DFT results

I4/mmm Y2BiO2(103) on P63/mmc Mg(10-10) | r2SCAN+rVV10 | ideal work of separation 1.09 J/m2 | minimum atom–atom distance between film and substrate 1.97 Å | Φ(Y₂BiO₂) − Φ(Mg) 0.228 eV
Ba2CaCuV2F14 (C2/c) | r2SCAN+U | energy above hull (E_hull) 0.0 meV per atom | ρ 4.52 g/cm3
Na4SnSi2Se6 (C2) | DFT-r2SCAN | electron effective mass in a direction tilted 3 degrees from the a axis 0.44 m₀ | m_e*[010] 0.53 m₀ | electron effective mass m_e* at 3° from the (001) normal 1.8 m₀
NbCrCa₂O₆ (P2₁/c) | r2SCAN+U | elastic stiffness C11 300 GPa | elastic stiffness C12 139 GPa | elastic stiffness C13 103 GPa | elastic stiffness C22 311 GPa | elastic stiffness C23 102 GPa | elastic stiffness C33 344 GPa